Computed values

Q: What does r²SCAN give for La₃WC₃ (Cmcm)?
A: The energy above hull is 18 meV/atom, the cohesive energy is 6.35 eV/atom, the states at Fermi level is 0.26 per eV per atom, the unenhanced Sommerfeld coefficient is 4.27 mJ/(mol K²), the density is 7.48 g/cm³ and the formation energy with spin-orbit coupling is -0.255 eV/atom.

Task: estimate the r²SCAN result for Sc4Mn2Cu3C3 (C2/c).
Answer: energy above hull 125 meV/atom, cohesive energy 5.05 eV/atom, states at Fermi level 0.39 per eV per atom, unenhanced Sommerfeld coefficient 10.9 mJ/(mol K²) and density 5.10 g/cm³

Q: What does r²SCAN give for WNi₉Ga₂ (P4/mmm)?
A: The energy above hull is 0.0 meV/atom, the cohesive energy is 4.85 eV/atom, the states at Fermi level is 0.26 per eV per atom, the unenhanced Sommerfeld coefficient is 7.3 mJ/(mol K²), the density is 10.49 g/cm³ and the formation energy with spin-orbit coupling is -0.220 eV/atom.

Task: estimate the r²SCAN result for Ba₆O₃NF₂ (C2/m).
Answer: energy above hull 51 meV/atom, cohesive energy 4.80 eV/atom, states at Fermi level 0.20 per eV per atom, unenhanced Sommerfeld coefficient 5.5 mJ/(mol K²) and density 5.88 g/cm³

Q: What does r²SCAN give for ZrTi₂Ru (Immm)?
A: The energy above hull is 49 meV/atom, the cohesive energy is 5.72 eV/atom, the states at Fermi level is 1.00 per eV per atom, the unenhanced Sommerfeld coefficient is 9.40 mJ/(mol K²) and the density is 6.94 g/cm³.

Task: estimate the r²SCAN result for Ti₂CoCu (Fm3̄m).
Answer: energy above hull 60 meV/atom, cohesive energy 4.71 eV/atom, states at Fermi level 0.44 per eV per atom, unenhanced Sommerfeld coefficient 4.16 mJ/(mol K²) and density 6.52 g/cm³

Q: What does r²SCAN give for Ga₅Al₄ (I4/mmm)?
A: The energy above hull is 105 meV/atom, the cohesive energy is 3.07 eV/atom, the states at Fermi level is 0.38 per eV per atom, the unenhanced Sommerfeld coefficient is 8.10 mJ/(mol K²) and the density is 5.04 g/cm³.

Q: What does r²SCAN give for SrTi₂As₂O (P4/mmm)?
A: The energy above hull is 31 meV/atom, the cohesive energy is 5.05 eV/atom, the states at Fermi level is 0.24 per eV per atom, the unenhanced Sommerfeld coefficient is 3.42 mJ/(mol K²) and the density is 5.05 g/cm³.